PBEsol predicts that monoclinic FrRbSe4 (C2/m, No. 12) has a volume of the conventional unit cell of 400.5 Å³ and a number of atoms in the cell of 12.
r2SCAN predicts that cubic VCrMnRu (F-43m, No. 216) has a volume of the conventional unit cell (Z = 4) of 215.5 Å³ and a volume per atom of 13.47 Å³.
OFR2 predicts that CrMnRh4Al2 (P4/mmm) has a unit cell volume of 106.5 Å³ and a number of atoms in the cell of 8.
LDA gives Cu a unit-cell volume (4 atoms) of 44.46 Å³.
r2SCANh gives orthorhombic InAlSiO4 (Pna2_1, No. 33) a unit cell volume (28 atoms) of 422.5 Å³.
PET-OMAD-S (machine-learned potential) predicts that cubic RbAlO2 (Fd-3m, No. 227) has a unit cell volume (Z = 8) of 521.9 Å³ and a volume per atom of 16.31 Å³.
r2SCAN gives trigonal BiGeSbO6 (P312, No. 149) a conventional cell volume (9 atoms) of 114.8 Å³ and a volume per atom of 12.75 Å³.
r2SCAN gives cubic MnV4Se8 (F-43m, No. 216) a cell volume (52 atoms) of 1103 Å³ and a volume per atom of 21.21 Å³.